At the r2SCAN level, Nb5Pd4As4 (I4/m) shows a plasma frequency of 2.42 eV, a √⟨v_F²⟩ of 2.93 ×10⁵ m/s, a product of resistivity and mean free path of 26.2 ×10⁻¹⁶ Ω m², a lowest plasma frequency ω_p of 2.28 eV, an ω_p,max of 2.67 eV and a ρλ along the most favorable axis of 21.4 ×10⁻¹⁶ Ω m².
At the r2SCAN level, Sc2Pt4SnSi (Amm2) shows a plasma frequency of 3.70 eV, a √⟨v_F²⟩ of 5.97 ×10⁵ m/s, a product of resistivity and mean free path of 22.7 ×10⁻¹⁶ Ω m², a lowest plasma frequency ω_p of 1.88 eV, an ω_p,max of 5.30 eV and a ρλ along the most favorable axis of 11.9 ×10⁻¹⁶ Ω m².
According to r2SCAN, Sc6In5Al (Cmmm) has a plasma frequency of 3.76 eV, a √⟨v_F²⟩ of 4.63 ×10⁵ m/s, a product of resistivity and mean free path of 18.0 ×10⁻¹⁶ Ω m², a lowest plasma frequency ω_p of 3.67 eV, an ω_p,max of 3.87 eV and a ρλ along the most favorable axis of 17.0 ×10⁻¹⁶ Ω m².
At the r2SCAN level, Y4AlSe3 (Pm-3m) shows a plasma frequency of 3.30 eV, a √⟨v_F²⟩ of 6.09 ×10⁵ m/s and a product of resistivity and mean free path of 30.3 ×10⁻¹⁶ Ω m².
According to r2SCAN, Ta3V2Ge3 (P63/mcm) has a plasma frequency of 1.89 eV, a √⟨v_F²⟩ of 1.87 ×10⁵ m/s, a product of resistivity and mean free path of 29.1 ×10⁻¹⁶ Ω m², a lowest plasma frequency ω_p of 1.79 eV, an ω_p,max of 2.08 eV and a ρλ along the most favorable axis of 26.0 ×10⁻¹⁶ Ω m².
According to r2SCAN+rVV10, BaCrC (P4/nmm) has a plasma frequency of 1.70 eV, a √⟨v_F²⟩ of 2.37 ×10⁵ m/s, a product of resistivity and mean free path of 46.1 ×10⁻¹⁶ Ω m², a lowest plasma frequency ω_p of 0.70 eV, an ω_p,max of 2.03 eV and a ρλ along the most favorable axis of 33.6 ×10⁻¹⁶ Ω m².
At the r2SCAN level, Sc3Pd2 (P4/mbm) shows a plasma frequency of 2.51 eV, a √⟨v_F²⟩ of 2.67 ×10⁵ m/s, a product of resistivity and mean free path of 21.9 ×10⁻¹⁶ Ω m², a lowest plasma frequency ω_p of 2.13 eV, an ω_p,max of 3.14 eV and a ρλ along the most favorable axis of 14.5 ×10⁻¹⁶ Ω m².
According to r2SCAN, Mg8NiCu2 (C2/m) has a plasma frequency of 5.96 eV, a √⟨v_F²⟩ of 8.33 ×10⁵ m/s, a product of resistivity and mean free path of 12.1 ×10⁻¹⁶ Ω m², a lowest plasma frequency ω_p of 5.20 eV, an ω_p,max of 6.34 eV and a ρλ along the most favorable axis of 11.0 ×10⁻¹⁶ Ω m².
At the r2SCAN level, CuNiMn4Se8 (F-43m) shows a plasma frequency of 2.22 eV, a √⟨v_F²⟩ of 2.70 ×10⁵ m/s, a product of resistivity and mean free path of 33.0 ×10⁻¹⁶ Ω m² and a transport spin polarisation of 99 %.
According to r2SCAN, MnNiRh2 (I-4m2) has a plasma frequency of 3.82 eV, a √⟨v_F²⟩ of 2.78 ×10⁵ m/s, a product of resistivity and mean free path of 11.1 ×10⁻¹⁶ Ω m², a lowest plasma frequency ω_p of 2.58 eV, an ω_p,max of 4.30 eV and a ρλ along the most favorable axis of 9.07 ×10⁻¹⁶ Ω m².
At the r2SCAN level, Pd2InO4 (I41/a) shows a plasma frequency of 3.10 eV, a √⟨v_F²⟩ of 5.05 ×10⁵ m/s, a product of resistivity and mean free path of 27.4 ×10⁻¹⁶ Ω m², a lowest plasma frequency ω_p of 0.43 eV, an ω_p,max of 3.79 eV and a ρλ along the most favorable axis of 18.6 ×10⁻¹⁶ Ω m².
At the r2SCAN level, Sr2PtGa3Al4 (P-4m2) shows a plasma frequency of 4.36 eV, a √⟨v_F²⟩ of 7.27 ×10⁵ m/s, a product of resistivity and mean free path of 20.1 ×10⁻¹⁶ Ω m², a lowest plasma frequency ω_p of 2.59 eV, an ω_p,max of 5.01 eV and a ρλ along the most favorable axis of 15.3 ×10⁻¹⁶ Ω m².